Computed values

formula & space group & system & theory & remark & result \\
\hline
Hf3CN2 & P21/m & -2% biaxial strain in the (001) plane & PET-OMAD-S (machine-learned potential) & - & strain energy 14.33 meV/atom; mean in-plane stress (negative in compression) -9.895 GPa \\
rhombohedral KNbO$_3$ & R3m & +0.5% uniaxial deformation along [0001] & PBE & - & strain energy 0.100 meV/atom; uniaxial tensile stress (negative in compression) 0.802 GPa \\
SiGe$_2$N$_4$ & P2$_1$/m & ε$_{biax}$ = +1% in the (001) plane & PBEsol & - & strain energy 2.471 meV/atom; mean in-plane stress (negative in compression) 3.721 GPa \\
AlSb & F-43m & -1.5% uniaxial strain along [110] & rSCAN & - & strain energy 1.831 meV/atom; uniaxial tensile stress (negative in compression) -1.322 GPa \\
ZnO & F-43m & -1% biaxial strain in the (001) plane & Tersoff (force field) & - & strain energy 1.393 meV/atom; mean in-plane stress (negative in compression) -1.986 GPa \\
Na2Te & Fm-3m & +1.6% uniaxial strain along [110], other dimensions held & rev-vdW-DF2 & - & strain energy 0.462 meV/atom; uniaxial tensile stress (negative in compression) 0.567 GPa \\
body-centered cubic Mo & - & ε$_{biax}$ = -0.8% in the (001) plane & spline MEAM (force field) & - & strain energy 3.035 meV/atom; mean in-plane stress (negative in compression) -3.870 GPa \\
zinc-blende Si$_{0.5}$Ge$_{0.5}$ & - & ε$_{biax}$ = -1.5% in the (001) plane & Tersoff (force field) & - & strain energy 4.680 meV/atom; mean in-plane stress (negative in compression) -2.380 GPa \\
Ta$_3$CN$_2$ & Amm2 & ε$_{biax}$ = -0.5% in the (001) plane & MACE-MPA-0 (machine-learned potential) & - & strain energy 0.601 meV/atom; mean in-plane stress (negative in compression) -1.690 GPa \\
In$_2$GeSiO$_7$ & Cm & ε$_{biax}$ = -2% in the (010) plane & SevenNet-l3i5 (machine-learned potential) & - & strain energy 5.612 meV/atom; mean in-plane stress (negative in compression) -3.384 GPa \\
marcasite-type FeSe$_2$ & - & ε$_{biax}$ = +1.2% in the (100) plane & WC & - & strain energy 3.964 meV/atom; mean in-plane stress (negative in compression) 3.335 GPa \\
BaCO$_3$ & R3m & +4.5% uniaxial deformation along [0001] & MACE-MPA-0 (machine-learned potential) & - & strain energy 3.794 meV/atom; uniaxial tensile stress (negative in compression) 1.744 GPa \\
wurtzite SiC & - & ε$_{biax}$ = +4.5% in the (10$\bar{1}$0) plane & PBE & - & strain energy 64.89 meV/atom; mean in-plane stress (negative in compression) 20.57 GPa \\
hexagonal WC & - & -2.4% uniaxial deformation along [0001] & MACE-MPA-0 (machine-learned potential) & - & strain energy 14.12 meV/atom; uniaxial tensile stress (negative in compression) -18.18 GPa \\
MgGeN$_2$ & P3m1 & ε$_{biax}$ = +1.5% in the (0001) plane & r2SCAN & - & strain energy 5.357 meV/atom; mean in-plane stress (negative in compression) 4.838 GPa \\
ordered Mg$_{0.5}$Zn$_{0.5}$O & R$\bar{3}$m & (0001) in-plane biaxial strain of +4.5%, no out-of-plane cell relaxation & rigid-ion Morse (force field) & - & strain energy 44.61 meV/atom; mean in-plane stress (negative in compression) 15.31 GPa \\
B$_6$P & R$\bar{3}$m & ε$_{biax}$ = +1.2% in the (0001) plane & r2SCAN & - & strain energy 3.739 meV/atom; mean in-plane stress (negative in compression) 6.436 GPa \\
cubic BAs & - & +3.6% uniaxial deformation along [111] & PBEsol & - & strain energy 17.08 meV/atom; uniaxial tensile stress (negative in compression) 10.93 GPa \\
gallium aluminum nitride GaAl$_2$N$_3$ & I4/mmm & ε$_{biax}$ = -2.25% in the (100) plane & LDA & - & strain energy 18.43 meV/atom; mean in-plane stress (negative in compression) -16.05 GPa \\
zinc-blende CdTe & F$\bar{4}$3m & (001) in-plane biaxial strain of +3.6%, no out-of-plane cell relaxation & MACE-MPA-0 (machine-learned potential) & - & strain energy 20.20 meV/atom; mean in-plane stress (negative in compression) 2.325 GPa \\
hafnium tungsten oxide HfWO$_5$ & Pmn2$_1$ & ε$_{biax}$ = -0.5% in the (010) plane & LDA & - & strain energy 1.126 meV/atom; mean in-plane stress (negative in compression) -2.284 GPa \\
lanthanum cobalt arsenide LaCo$_2$As$_2$ & I4/mmm & ε$_{biax}$ = +3% in the (001) plane & LDA & doubtful: it includes the strain energy of another functional's geometry & strain energy 27.25 meV/atom \\
In2AlN3 & I-4m2 & +3.6% uniaxial strain along [001], other dimensions held & PET-OMat-S (machine-learned potential) & - & strain energy 10.63 meV/atom; uniaxial tensile stress (negative in compression) 6.682 GPa \\
ordered Mo$_{0.5}$W$_{0.5}$O$_3$ & P4/mmm & ε$_{biax}$ = +0.5% in the (001) plane & PET-OMat-S (machine-learned potential) & - & strain energy 1.255 meV/atom; mean in-plane stress (negative in compression) 2.808 GPa \\
hexagonal diamond Si & P6$_3$/mmc & (0001) in-plane biaxial strain of +3%, no out-of-plane cell relaxation & spline MEAM (force field) & - & strain energy 27.96 meV/atom; mean in-plane stress (negative in compression) 7.183 GPa \\
W$_3$Ge$_2$Si$_4$ & Fmm2 & ε$_{biax}$ = +1.6% in the (010) plane & PBEsol & - & strain energy 11.55 meV/atom; mean in-plane stress (negative in compression) 7.993 GPa \\
CuAu-ordered Ga$_{0.5}$Al$_{0.5}$As & P$\bar{4}$m2 & -2.4% uniaxial deformation along [001] & SevenNet-l3i5 (machine-learned potential) & - & strain energy 2.191 meV/atom; uniaxial tensile stress (negative in compression) -1.189 GPa \\
CdCl2-type CdBr2 & R-3m & +2.4% biaxial strain in the (0001) plane & rev-vdW-DF2 & - & strain energy 5.190 meV/atom; mean in-plane stress (negative in compression) 1.281 GPa \\
beryllium telluride BeTe & F$\bar{4}$3m & ε$_{biax}$ = +2.4% in the (110) plane & PBEsol & - & strain energy 9.803 meV/atom; mean in-plane stress (negative in compression) 3.060 GPa \\
AlB$_2$N$_3$ & I$\bar{4}$m2 & (001) in-plane biaxial strain of +1.6%, no out-of-plane cell relaxation & PBEsol & - & strain energy 7.851 meV/atom; mean in-plane stress (negative in compression) 10.64 GPa \\
wurtzite AlN & - & -1.2% uniaxial deformation along [1$\bar{1}$00] & PBE & - & strain energy 1.675 meV/atom; uniaxial tensile stress (negative in compression) -3.763 GPa \\
ordered AlP$_{0.5}$As$_{0.5}$ & P3m1 & ε$_{biax}$ = -2.4% in the (11$\bar{2}$0) plane & GFN1-xTB (tight binding) & - & strain energy 9.677 meV/atom; mean in-plane stress (negative in compression) -2.934 GPa \\